DFT results

compound & method & remark & result \\
\hline
Hg₀.₄₃₇₅Mg₀.₅₆₂₅S₀.₄₃₇₅Te₀.₅₆₂₅/GaSb heterostructure, (110) orientation, at the in-plane lattice constant of GaSb & HSE06+SOC & - & valence band offset Ev(Hg₀.₄₃₇₅Mg₀.₅₆₂₅S₀.₄₃₇₅Te₀.₅₆₂₅) − Ev(GaSb) -1.133 eV; calculated band gap of Hg₀.₄₃₇₅Mg₀.₅₆₂₅S₀.₄₃₇₅Te₀.₅₆₂₅ 1.424 eV; calculated band gap of GaSb 0.593 eV \\
GaSb₀.₈₁₂₅As₀.₁₈₇₅/Mg₀.₆₂₅Zn₀.₃₇₅Se heterostructure, (110) orientation, at the in-plane lattice constant of InP & HSE06+SOC & - & valence band offset Ev(GaAs₀.₁₈₇₅Sb₀.₈₁₂₅) − Ev(Zn₀.₃₇₅Mg₀.₆₂₅Se) 2.250 eV; calculated band gap of GaSb0.8125As0.1875 0.625 eV; calculated band gap of Mg0.625Zn0.375Se 2.878 eV \\
β-Ga1.5Al0.5O3/β-Ga1.25Al0.75O3 heterostructure, (2̄01) orientation, at the in-plane lattice constant of β-Ga1.5Al0.5O3 & a dielectric-dependent hybrid+SOC & this method failed a lab check: barrier for holes & valence band offset Ev(β-Ga1.5Al0.5O3) − Ev(β-Ga1.25Al0.75O3) 0.089 eV \\
Pb0.5Sr0.5SnO3/KNbO3 heterostructure, (001) orientation, at the in-plane lattice constant of Pb0.5Sr0.5SnO3 & a dielectric-dependent hybrid+SOC & - & valence band offset Ev(Sr₀.₅Pb₀.₅SnO₃) − Ev(KNbO₃) 0.236 eV; calculated band gap of Pb0.5Sr0.5SnO3 3.290 eV; calculated band gap of KNbO₃ 2.776 eV \\
Zn₀.₈₇₅Cd₀.₁₂₅O/ZnO heterostructure, (0001) orientation, at the in-plane lattice constant of GaN & HSE06+SOC & this method failed a lab check: barrier for holes & valence band offset Ev(Cd₀.₁₂₅Zn₀.₈₇₅O) − Ev(ZnO) 0.050 eV \\
Ge/GaAs0.0625P0.8125Sb0.125 on Ge(110) & HSE06+SOC & - & valence band offset Ev(Ge) − Ev(GaAs₀.₀₆₂₅P₀.₈₁₂₅Sb₀.₁₂₅) 0.640 eV; calculated band gap of Ge 0.716 eV; calculated band gap of GaAs₀.₀₆₂₅P₀.₈₁₂₅Sb₀.₁₂₅ 1.579 eV \\
K₀.₅Na₀.₅Nb₀.₅Sb₀.₅O₃/PbTi₀.₅Hf₀.₅O₃ heterostructure, (001) orientation, at the in-plane lattice constant of K₀.₅Na₀.₅Nb₀.₅Sb₀.₅O₃ & a dielectric-dependent hybrid+SOC & - & valence band offset Ev(K₀.₅Na₀.₅Nb₀.₅Sb₀.₅O₃) − Ev(PbHf₀.₅Ti₀.₅O₃) -1.456 eV; calculated band gap of K₀.₅Na₀.₅Nb₀.₅Sb₀.₅O₃ 4.924 eV; calculated band gap of PbTi0.5Hf0.5O3 3.137 eV \\
InSb₀.₃₁₂₅P₀.₆₈₇₅/Ga₀.₀₆₂₅In₀.₉₃₇₅As heterostructure, (001) orientation, at the in-plane lattice constant of GaSb & HSE06+SOC & - & valence band offset Ev(InP₀.₆₈₇₅Sb₀.₃₁₂₅) − Ev(In₀.₉₃₇₅Ga₀.₀₆₂₅As) 0.093 eV; calculated band gap of Ga0.0625In0.9375As 0.241 eV \\
BiGa0.25Al0.75O3/LaGaO3 heterostructure, (001) orientation, at the in-plane lattice constant of BiGa0.25Al0.75O3 & a dielectric-dependent hybrid+SOC & - & valence band offset Ev(BiAl₀.₇₅Ga₀.₂₅O₃) − Ev(LaGaO₃) 1.093 eV; calculated band gap of BiGa0.25Al0.75O3 3.081 eV; calculated band gap of LaGaO₃ 5.457 eV \\
Ga₀.₀₆₂₅Al₀.₉₃₇₅N/Ga₀.₂₅Al₀.₇₅N heterostructure, (0001) orientation, at the in-plane lattice constant of GaN & HSE06+SOC & this method failed a lab check: barrier for holes & valence band offset Ev(Al₀.₉₃₇₅Ga₀.₀₆₂₅N) − Ev(Al₀.₇₅Ga₀.₂₅N) -0.063 eV \\
BaTiO₃/KTaO₃ heterostructure, (001) orientation, at the in-plane lattice constant of SrTiO₃ & a dielectric-dependent hybrid+SOC & - & valence band offset Ev(BaTiO₃) − Ev(KTaO₃) 0.541 eV; calculated band gap of BaTiO₃ 3.203 eV; calculated band gap of KTaO₃ 3.854 eV \\
InAs₀.₇₅P₀.₀₆₂₅Sb₀.₁₈₇₅/ZnTe heterostructure, (110) orientation, at the in-plane lattice constant of ZnTe & HSE06+SOC & - & valence band offset Ev(InAs₀.₇₅P₀.₀₆₂₅Sb₀.₁₈₇₅) − Ev(ZnTe) 0.342 eV; calculated band gap of InAs₀.₇₅P₀.₀₆₂₅Sb₀.₁₈₇₅ 0.185 eV; calculated band gap of ZnTe 1.99 eV \\
AlP₀.₃₇₅As₀.₆₂₅/Al₀.₅₆₂₅In₀.₄₃₇₅P heterostructure, (001) orientation, at the in-plane lattice constant of GaAs & HSE06+SOC & - & valence band offset Ev(AlAs₀.₆₂₅P₀.₃₇₅) − Ev(In₀.₄₃₇₅Al₀.₅₆₂₅P) 0.133 eV; calculated band gap of AlP0.375As0.625 1.935 eV; calculated band gap of Al0.5625In0.4375P 2.177 eV \\
β-In0.25Al0.75GaO3/β-Ga1.25Al0.75O3 heterostructure, (010) orientation, at the in-plane lattice constant of β-In0.25Al0.75GaO3 & a dielectric-dependent hybrid+SOC & this method failed a lab check: barrier for holes & valence band offset Ev(β-In0.25Al0.75GaO3) − Ev(β-Ga1.25Al0.75O3) -0.00777 eV \\
In₀.₆₈₇₅Ga₀.₃₁₂₅As₀.₆₂₅Sb₀.₃₇₅/MgTe₀.₄₃₇₅S₀.₅₆₂₅ heterostructure, (110) orientation, at the in-plane lattice constant of InAs & HSE06+SOC & - & valence band offset Ev(In₀.₆₈₇₅Ga₀.₃₁₂₅As₀.₆₂₅Sb₀.₃₇₅) − Ev(MgS₀.₅₆₂₅Te₀.₄₃₇₅) 1.396 eV; calculated band gap of In₀.₆₈₇₅Ga₀.₃₁₂₅As₀.₆₂₅Sb₀.₃₇₅ 0.167 eV; calculated band gap of MgTe0.4375S0.5625 2.732 eV \\
PbGe₀.₇₅Ti₀.₂₅O₃/CaSnO₃ heterostructure, (001) orientation, at the in-plane lattice constant of NdGaO₃ & a dielectric-dependent hybrid+SOC & - & valence band offset Ev(PbTi₀.₂₅Ge₀.₇₅O₃) − Ev(CaSnO₃) 1.60 eV; calculated band gap of PbGe0.75Ti0.25O3 2.76 eV; calculated band gap of CaSnO₃ 5.32 eV \\
KNb₀.₇₅Ta₀.₂₅O₃/KTaO₃ heterostructure, (001) orientation, at the in-plane lattice constant of KTa₀.₇₅Nb₀.₂₅O₃ & a dielectric-dependent hybrid+SOC & - & valence band offset Ev(KTa₀.₂₅Nb₀.₇₅O₃) − Ev(KTaO₃) 0.158 eV; calculated band gap of KNb0.75Ta0.25O3 3.021 eV; calculated band gap of KTaO₃ 3.772 eV \\
GaAs₀.₁₂₅P₀.₄₃₇₅Sb₀.₄₃₇₅/GaSb₀.₂₅P₀.₇₅ heterostructure, (001) orientation, at the in-plane lattice constant of Al₀.₃₁₂₅Ga₀.₆₈₇₅As & HSE06+SOC & - & valence band offset Ev(GaAs₀.₁₂₅P₀.₄₃₇₅Sb₀.₄₃₇₅) − Ev(GaP₀.₇₅Sb₀.₂₅) 0.291 eV; calculated band gap of GaAs₀.₁₂₅P₀.₄₃₇₅Sb₀.₄₃₇₅ 1.287 eV; calculated band gap of GaSb0.25P0.75 1.458 eV \\
SrTiO₃/KNbO₃ heterostructure, (001) orientation, at the in-plane lattice constant of KTaO₃ & a dielectric-dependent hybrid+SOC & - & valence band offset Ev(SrTiO₃) − Ev(KNbO₃) 0.210 eV; calculated band gap of SrTiO₃ 3.371 eV; calculated band gap of KNbO₃ 2.902 eV \\
β-Al₀.₅In₀.₂₅Ga₁.₂₅O₃/β-Al₁.₂₅In₀.₅Ga₀.₂₅O₃ heterostructure, (010) orientation, at the in-plane lattice constant of β-Ga₂O₃ & a dielectric-dependent hybrid+SOC & this method failed a lab check: barrier for holes & valence band offset Ev(β-Al₀.₅In₀.₂₅Ga₁.₂₅O₃) − Ev(β-Al₁.₂₅In₀.₅Ga₀.₂₅O₃) 0.231 eV \\
LaLu₀.₂₅Ga₀.₇₅O₃/SrTi₀.₅Zr₀.₅O₃ heterostructure, (001) orientation, at the in-plane lattice constant of SrTiO₃ & a dielectric-dependent hybrid+SOC & - & valence band offset Ev(LaGa₀.₇₅Lu₀.₂₅O₃) − Ev(SrZr₀.₅Ti₀.₅O₃) 0.543 eV; calculated band gap of LaLu0.25Ga0.75O3 6.095 eV; calculated band gap of SrTi0.5Zr0.5O3 4.705 eV \\
β-Ga₂O₃/β-Al₀.₇₅In₀.₅Ga₀.₇₅O₃ heterostructure, (010) orientation, at the in-plane lattice constant of β-Al₀.₅Ga₁.₅O₃ & a dielectric-dependent hybrid+SOC & this method failed a lab check: barrier for holes & valence band offset Ev(β-Ga₂O₃) − Ev(β-Al₀.₇₅In₀.₅Ga₀.₇₅O₃) -0.119 eV \\
β-Al₁.₂₅In₀.₂₅Ga₀.₅O₃/β-Ga₂O₃ heterostructure, (2̄01) orientation, at the in-plane lattice constant of β-Ga₂O₃ & a dielectric-dependent hybrid+SOC & this method failed a lab check: barrier for holes & valence band offset Ev(β-Al₁.₂₅In₀.₂₅Ga₀.₅O₃) − Ev(β-Ga₂O₃) -0.130 eV \\
In₀.₃₇₅Al₀.₃₁₂₅Ga₀.₃₁₂₅P/Al₀.₁₈₇₅Ga₀.₈₁₂₅As₀.₃₇₅P₀.₆₂₅ heterostructure, (001) orientation, at the in-plane lattice constant of GaAs & HSE06+SOC & - & valence band offset Ev(In₀.₃₇₅Al₀.₃₁₂₅Ga₀.₃₁₂₅P) − Ev(Al₀.₁₈₇₅Ga₀.₈₁₂₅As₀.₃₇₅P₀.₆₂₅) -0.360 eV; calculated band gap of In₀.₃₇₅Al₀.₃₁₂₅Ga₀.₃₁₂₅P 2.097 eV; calculated band gap of Al₀.₁₈₇₅Ga₀.₈₁₂₅As₀.₃₇₅P₀.₆₂₅ 1.756 eV \\